Calculated properties

We ran DFT-HSE06 on the point defect N_O in Lu3Ga5O12 garnet and found that its (0/-) thermodynamic transition level above the valence band edge is 2.36 eV and its (0/-) thermodynamic transition level below the conduction band edge is 2.84 eV.
When the Mn-Pt-Al compound MnPt2Al8 (space group Immm, No. 71) is calculated with DFT-r2SCAN, the mean Bader charge on manganese atoms is -0.74 e, the mean Bader charge on platinum atoms is -4.39 e and the mean Bader charge on aluminum atoms is 1.19 e.
We ran DFT-HSE06 on Ca on Ga's site in CaGa2O4 (space group Pna21) (site 4a at 0.15 0.24 0.35) and found that its (3+/2+) thermodynamic transition level above the valence band edge is 1.15 eV and its (3+/2+) thermodynamic transition level below the conduction band edge is 3.72 eV.
When silver tantalate (AgTaO3) (space group R3c, No. 161) is calculated with r2SCAN shifted to the HSE06 gap, the long-wavelength index of refraction is 2.28, the high-frequency dielectric constant ε_∞ is 5.22, the index of refraction at 589 nm is 2.37, the birefringence in the long-wavelength limit is 0.006, the birefringence (λ = 589 nm) is 0.003 and the Abbe value is 20.
When the sodium mercury indium sulfide NaHg2InS4 (space group I-42m, No. 121) is calculated with r2SCAN+rVV10, the hydrogenic donor binding energy is 11.6 meV, the orbit radius of a donor electron in the hydrogenic model is 45.0 Å and the static permittivity ε_s in the screened Coulomb potential of a point charge is 13.8.
We ran DFT-r2SCAN on the tantalum platinum silicide Ta4PtSi (space group P4/mcc, No. 124) and found that its optical absorption per unit volume of a small spherical particle in water between 400 and 700 nm is 10 μm²/μm³ and its optical absorption per unit volume of a small spherical particle in water between 700 and 1350 nm is 4.3 μm²/μm³.
We ran DFT-r2SCAN on CaMg12Zn5 (space group Immm) and found that its plasma energy ħω_p is 4.86 eV, its Fermi velocity v_F (rms) is 6.93 ×10⁵ m/s, its resistivity–mean free path product (ρλ) is 15.9 ×10⁻¹⁶ Ω m², its minimum unscreened plasma frequency is 4.78 eV, its largest principal value of ω_p is 4.94 eV and its product of bulk resistivity and mean free path (ρ_0λ) along the optimal axis is 15.9 ×10⁻¹⁶ Ω m².
We ran r2SCAN + SOC on p-type carriers in copper germanium sulfide (Cu2GeS3) (space group Imm2, No. 44) (remark: The undoped crystal's own electrons and holes change the coefficient by 10 μV/K or more up to 10²⁰ per cm³ at 300 K, up to 10²⁰ at 600 K and up to 10²¹ at 900 K, and the second set's often at heavier doping and lower temperature too. Those values, of which some even have their sign reversed, hang on the overlap, and on giving electrons and holes the same relaxation time. r2SCAN can close a real gap. HSE06 gives these bands a gap of 0.65 eV) and found that its max. power factor/τ (Seebeck magnitude ≥ 100 μV/K, T = 300 K) is 7.3 ×10¹⁰ W/(m K² s).
We ran DFT-r2SCAN on CrB-type niobium monoboride (+3% biaxial strain in the (010) plane) and found that its longest Nb–X distance (X = first-shell neighbor) is 2.548 Å and its (010) out-of-plane strain is -1.242 %.
When the Pd-Au compound Pd4Au7 (space group P-1, No. 2) is calculated with DFT-r2SCAN, the resistivity × MFP, worst axis is 14.3 ×10⁻¹⁶ Ω m².
When ordered Ga0.625Al0.375P0.125Sb0.875 (space group Pmm2, No. 25) is calculated with AM05, the calculated band gap is 0.28 eV.
We ran r2SCAN+rVV10 on Ca2Ge2Bi (space group Cmmm, No. 65) and found that its mean imaginary dielectric constant ε₂ due to interband transitions at wavelengths of 800 to 2500 nm is 17.
We ran WC on SbAlNP (space group P222_1, No. 17) (on the lattice of GaAlNP) and found that its average DOS within approximately ±0.2 eV of the Fermi level is 0.169 states/eV per atom.
We ran DFT-r2SCAN on the Cr-Pt compound Cr6Pt (space group I4/mmm, No. 139) and found that its maximum local magnetic moment is 2.88 μB, its volume magnetization μ_0M is 0.00 T and its magnitude of the spin polarisation P at the Fermi energy is 0.00 %.
We ran DFT-r2SCAN on TlBa2O3Br (space group P4/nmm, No. 129) and found that its 4p orbital population per Br atom (occupied states) is 5.7, its mean energy of the filled bromine 4p states measured from the valence band edge is -2.56 eV, its 2p orbital population per O atom (occupied states) is 5.2 and its mean energy of the filled oxygen 2p states measured from the valence band edge is -1.89 eV.
When the samarium bismuth titanium oxide Sm2Bi2Ti3O12 (space group I4/mmm, No. 139) is calculated with DFT-r2SCAN (remark: 4f levels left out), the energy above the convex hull is 35 meV per atom, the mass density is 7.45 g cm⁻³ and the formation energy E_f calculated with spin–orbit coupling (SOC) is -2.903 eV per atom.
When ordered Na0.5Li1.5Si3 (space group Pnma, No. 62) is calculated with HSE06 + SOC, the intrinsic thermopower at 300 K with a scattering rate proportional to the density of states is 682 μV K⁻¹, the intrinsic thermopower at 600 K with a scattering rate proportional to the density of states is 360 μV K⁻¹ and the intrinsic thermopower at 900 K with a scattering rate proportional to the density of states is 246 μV K⁻¹.
We ran r2SCAN+rVV10 on cadmium tin phosphide chalcopyrite and found that its effective mass of holes in the a–b plane is 0.45 m0 and its m_h* along c is 0.31 m0.
We ran DFT-r2SCAN on V2AlB6 (space group P6/mmm) and found that its bulk elastic modulus is 237 GPa.
When the V-W-Mo compound VW6Mo (space group Cmmm, No. 65) is calculated with DFT-r2SCAN, the 3d orbital population per V atom (occupied states) is 3.9, the occupied V 3d band centre relative to E_F is -1.98 eV, the 5d orbital population per W atom (occupied states) is 4.9, the occupied W 5d band centre relative to E_F is -3.00 eV, the 4d orbital population per Mo atom (occupied states) is 5.2 and the occupied Mo 4d band centre relative to E_F is -3.04 eV.
When Yb2(C2O4)(HPO3)2·4H2O (space group P-1) is calculated with DFT-r2SCAN, the electron effective mass along an axis tilted 9 degrees from [101] is 23 m0.
We ran DFT-r2SCAN on NaIn(CO3)2 (space group R-3) and found that its mass density is 3.83 g cm⁻³, its formation energy ΔE_cp relative to the most competing phases is -93 meV per atom and its E_coh is 5.31 eV per atom.
We ran r2SCAN+rVV10 on C12H12AgN3O3S (space group P-1, No. 2) and found that its average volume of silver atoms by Bader partitioning is 21.6 Å3, its average volume of carbon atoms by Bader partitioning is 9.9 Å3, its average volume of oxygen atoms by Bader partitioning is 15.9 Å3, its average volume of nitrogen atoms by Bader partitioning is 11.2 Å3, its average volume of hydrogen atoms by Bader partitioning is 6.0 Å3 and its average volume of sulfur atoms by Bader partitioning is 23.1 Å3.
When Cr3BO6 (space group Pnma, No. 62) (at 600 K) is calculated with r2SCAN+U, the lattice contribution to the thermal conductivity parallel to a is 15 W/m·K, the lattice contribution to the b-axis thermal conductivity is 15 W/m·K and the κ_L along c is 15 W/m·K.